Calculations on CaFeNiP2 (I-4m2) with r2SCAN yield an energy above hull of 3 meV/atom, a cohesive energy of 4.47 eV/atom, a states at Fermi level of 0.36 per eV per atom, an unenhanced Sommerfeld coefficient of 4.20 mJ/(mol K²) and a density of 4.85 g/cm³.